Calculated properties

Task: estimate the MACE-MPA-0 (machine-learned potential) result for Ti3Ir3GeSi2 in P-62m.
Answer: volume of the unit cell (9 atoms) 134.3 Å³

Q: What does r2SCAN give for TiPtAl in #194?
A: The volume of the unit cell is 91.92 Å³ and the number of atoms in the cell is 6.

Task: estimate the r2SCAN result for Mg8Ga in #139.
Answer: volume of the unit cell 387.9 Å³ and number of atoms in the cell 18

Q: What does r2SCAN give for body-centered cubic Nb?
A: The volume of the unit cell (2 atoms) is 36.06 Å³ and the volume per atom is 18.03 Å³.

Q: What does r2SCAN give for Mg5Zn in #123?
A: The volume of the unit cell (Z = 1) is 125.4 Å³.

Task: estimate the r2SCAN+rVV10 result for GeI2 in #166.
Answer: volume of the unit cell (hexagonal axes) 321.6 Å³ and number of formula units Z 3

Task: estimate the LDA result for In3P2As in #44.
Answer: volume of the unit cell 305.6 Å³ and number of atoms in the cell 12

Q: What does MACE-MPA-0 (machine-learned potential) give for ScHfIrPd in #216?
A: The volume of the unit cell (16 atoms) is 283.6 Å³.

Task: estimate the PET-MAD-S 1.6 (machine-learned potential) result for Sr3Li4Si2 in #12 (remark: doubtful: it relaxed to a cell whose proportions differ from the given one's by over 8%).
Answer: volume of the unit cell (Z = 2) 469.7 Å³ and volume per atom 26.10 Å³

Q: What does r2SCAN0 give for PtPbF6 in #148?
A: The volume of the unit cell (hexagonal axes, 24 atoms) is 384.3 Å³.

Task: estimate the r2SCAN result for LiTaO3 in Cmcm.
Answer: volume of the unit cell 279.5 Å³ and number of formula units Z 4

Q: What does r2SCAN give for BaMo2O6 in C2/m?
A: The volume of the unit cell (Z = 6) is 742.0 Å³.

Task: estimate the PET-OMAD-S (machine-learned potential) result for Ca2Mg2Si3Ge3 in #6.
Answer: volume of the unit cell 228.0 Å³ and number of atoms in the cell 10

Q: What does PBE0 give for SmTmO3 in #62?
A: The volume of the unit cell is 280.0 Å³, the number of formula units Z is 4 and the volume per atom is 14.00 Å³.

Q: What does LDA give for WMoSi4 in #123?
A: The volume of the unit cell is 78.76 Å³ and the number of formula units Z is 1.

Q: What does r2SCAN give for Ni2CuIn in P4/mmm?
A: The volume of the unit cell (Z = 1) is 51.62 Å³ and the volume per atom is 12.91 Å³.

Q: What does HSE06+D3 give for Cd2TeS in P-4m2?
A: The volume of the unit cell is 114.8 Å³, the number of formula units Z is 1 and the volume per atom is 28.71 Å³.

Task: estimate the OFR2 result for Mn2OsSi in #47 (remark: doubtful).
Answer: volume of the unit cell 48.23 Å³ and number of formula units Z 1

Task: estimate the PBE result for Mo6AlSn in #200.
Answer: volume of the unit cell 128.5 Å³, number of formula units Z 1 and volume per atom 16.06 Å³

Task: estimate the PBEsol result for Ti2Mn2NiRuAl2 in P-4m2.
Answer: volume of the unit cell 102.8 Å³, number of atoms in the cell 8 and volume per atom 12.85 Å³

Q: What does HSE06 give for K2PtH4 in P42/mnm?
A: The volume of the unit cell is 259.2 Å³ and the number of formula units Z is 2.

Task: estimate the r2SCAN result for Ag2ZnSi2 in #12.
Answer: volume of the unit cell 179.3 Å³ and number of formula units Z 2

Task: estimate the PBEsol result for Hf2Ti2AlN3 in #164.
Answer: volume of the unit cell 196.2 Å³ and number of formula units Z 2

Task: estimate the r2SCAN result for Ta3B in #167.
Answer: volume of the unit cell (hexagonal axes) 380.4 Å³, number of atoms in the cell 24 and volume per atom 15.85 Å³

Task: estimate the r2SCAN result for TiMoC2 in #166.
Answer: volume of the unit cell (hexagonal axes, Z = 3) 122.0 Å³

Q: What does r2SCAN give for SrCuSn3 in #107?
A: The volume of the unit cell (10 atoms) is 258.9 Å³.

Task: estimate the r2SCAN result for Pd2Se in Pnma.
Answer: volume of the unit cell (24 atoms) 399.4 Å³

Q: What does r2SCAN+rVV10 give for LiTe3 in #229?
A: The volume of the unit cell (Z = 2) is 226.8 Å³.

Q: What does PBEsol give for ZnGeSi2N4 in #82?
A: The volume of the unit cell is 178.8 Å³, the number of atoms in the cell is 16 and the volume per atom is 11.18 Å³.

Task: estimate the r2SCAN result for PtAlO4 in #47.
Answer: volume of the unit cell 120.7 Å³ and number of atoms in the cell 12

Q: What does PBEsol give for MoIr2Ga in P4/mmm?
A: The volume of the unit cell (4 atoms) is 56.63 Å³ and the volume per atom is 14.16 Å³.

Q: What does r2SCAN+rVV10 give for AgCuBr2 in #8?
A: The volume of the unit cell (8 atoms) is 204.3 Å³.